monoclinic YSeO₃F (No. 11)
functional: SevenNet-0 (machine-learned potential)
cell volume V (Z = 2): 206.9 Å³

rhombohedral Fe₄Pt (No. 166)
functional: PBE
unit cell volume (hexagonal axes, 15 atoms): 191.3 Å³
volume per atom: 12.75 Å³

hexagonal ordered In₀.₅Ga₀.₅Se (No. 187)
functional: PBE+D3
conventional cell volume (8 atoms): 221.3 Å³
volume per atom: 27.66 Å³

MgPbO2 (P4mm)
functional: LDA
cell volume V (12 atoms): 200.3 Å³
volume per atom: 16.69 Å³

Mg3La2O6 (R3m)
functional: HSE06
cell volume V (hexagonal axes): 502.9 Å³
number of formula units Z: 3

orthorhombic BaMgInAl₂ (No. 44)
functional: r2SCAN
unit cell volume: 265.1 Å³
number of formula units Z: 2
volume per atom: 26.51 Å³

rhombohedral Na₂Ti(BO₃)₂ (No. 148)
functional: r2SCAN
unit-cell volume (hexagonal axes): 337.9 Å³
number of formula units Z: 3
volume per atom: 10.24 Å³

ScInZr2N4 (Cmmm)
functional: HISS
cell volume: 188.8 Å³
number of formula units Z: 2